PET-OMat-S (machine-learned potential) gives trititanium tetranitride (Pnma) a lowest q = 0 optical phonon frequency ν_opt (minus sign if imaginary) of -39.62 cm⁻¹.

SCAN+rVV10 predicts that Ti6PdIn (Pm-3) has an average DOS within approximately ±0.2 eV of the Fermi level of 1.115 states/eV per atom.

r2SCAN+U predicts that MgCoPdO4 (Imma) (temperature: 600 K) has a phonon thermal conductivity of 11 W m-1 K-1, a κ_lat without phonon-isotope scattering of 11 W m-1 K-1, a phonon thermal conductivity for a grain size of 100 nm of 6.6 W m-1 K-1, a lattice component of thermal diffusivity of 3.1 mm²/s, an isochoric volumetric heat capacity of 3.46 MJ/(m³ K) and an anharmonic phonon line width in % of frequency (heat-capacity-weighted average) of 2.2.

DFT-r2SCAN predicts that CaNi4P2 (P4_2/mnm) has a nearest-neighbour Ni–P distance of 2.27 Å and a nearest-neighbour Ca–P distance of 2.78 Å.

DFT-HSE06 predicts that Fr3HI2 (P-3m1) has a ρ_calc of 4.778 g/cm³, a mean NN distance of 3.711 Å, a cell length a of 5.287 Å, a c lattice constant of 13.26 Å and an average of the 6 shortest interatomic distances from the I site of 3.917 Å.

r2SCAN+SOC predicts that the (100) surface of Rh3GeBi2 (Cmc21) (5.8 Å film) has a vacuum work function of 4.26 eV.

HSE06+SOC predicts that Ca3W2N6 (I4/mmm) has an a-axis electrical conductivity per relaxation time σ/τ of the undoped material at room temperature of 120 ×10¹⁸ per Ω m s, an a-axis electrical conductivity per relaxation time σ/τ of the undoped material at 600 K of 130 ×10¹⁸ per Ω m s and an a-axis electrical conductivity per relaxation time σ/τ of the undoped material at 900 K of 130 ×10¹⁸ per Ω m s.

r2SCAN+rVV10 predicts that Sb3Te (Pmm2) has a Drude plasma frequency of 7.43 eV, an rms electron group velocity at EF of 10.9 ×10⁵ m/s, an electrical resistivity times electron MFP of 10.6 ×10⁻¹⁶ Ω m², a lowest free-carrier plasma energy of 6.25 eV, a largest intraband plasma frequency of 8.62 eV and a resistivity × MFP along the best axis of 8.06 ×10⁻¹⁶ Ω m².

DFT-r2SCAN predicts that La3MgNi8 (R3m) has an energy below which phonons contribute half of the electrical resistivity at 77 K of 12 meV.

DFT-r2SCAN predicts that Au incorporated on the Pt sublattice in Pt2Si3 (P6_3/mmc) (1 in every 16 substituted) has an average DOS within approximately ±0.4 eV of the Fermi level of 0.262 states/eV per atom.

PBEsol+DMFT gives Fe2Ga2S5 (P-3m1) (under uniaxial strain of -1.2% in the [11-20] direction) (remark: not the ground state) a calculated bandgap energy of 0.41 eV.

DFT-HSE06 gives corundum-type Mg4Ta2O9 (at p = 6 GPa) a volumetric change of -3.318 %.

DFT-r2SCAN predicts that MgHf2Pt2 (P4/mbm) has a 11 component of the elastic stiffness tensor in Voigt notation of 193 GPa, a 12 component of the elastic stiffness tensor in Voigt notation of 132 GPa, a 13 component of the elastic stiffness tensor in Voigt notation of 127 GPa, a 33 component of the elastic stiffness tensor in Voigt notation of 212 GPa, a 44 component of the elastic stiffness tensor in Voigt notation of 58.2 GPa and a 66 component of the elastic stiffness tensor in Voigt notation of 72.7 GPa.

DFT-HSE06 gives LuScMn2Ru2Si4 (C222) a formation energy per atom of -0.75 eV/atom.

DFT-r2SCAN gives KMgBO3 (P2_13) a 11 component of the elastic stiffness tensor in Voigt notation of 91.8 GPa, a 12 component of the elastic stiffness tensor in Voigt notation of 47.2 GPa and a 44 component of the elastic stiffness tensor in Voigt notation of 28.9 GPa.

r2SCAN shifted to the HSE06 gap predicts that Rb2AgNbO4 (I-4) has a no(589 nm) of 1.84 and a c-axis refractive index at 589 nm of 1.82.